Computed values

We ran PBEsol on Li4NCl (R-3m) (biaxial ε_∥ = +3%, (10-10) plane) and found that its out-of-plane strain ε_⊥ for the (10-10) orientation is -1.102 %.